First-principles data

With r2SCAN+U+rVV10, we obtain for Mg5O2(AsO4)2 (space group P-1) (no spin) a formation energy of -2.40 eV per atom.
Calculations on Fe2MnSn (space group I4mm) with r²SCAN yield a free-carrier plasma frequency of 1.66 eV, a vF,rms of 1.78 ×10⁵ m/s, a bulk resistivity × electron mean free path of 37.3 ×10⁻¹⁶ Ω m², a lowest plasma frequency ωp of 1.58 eV, a plasma frequency along the direction where it is highest of 1.69 eV and a ρ0λ along the best axis of 36.5 ×10⁻¹⁶ Ω m².
With r²SCAN, we obtain for tetragonal intermetallic RhPt2Cu (space group I4/mmm) a reflectance at 450 nm of 69 %, a reflectance at 550 nm of 73 %, a reflectance at 633 nm of 75 % and a reflectance at 650 nm of 76 %.
Calculations on a vertical PdS2/PtSeTe heterostructure of monolayers with r2SCAN+rVV10 yield an interlayer adhesion energy of 15.92 meV/Å^2, a d_int of 3.406 Å and an interfacial dipole shift of 0.049 eV.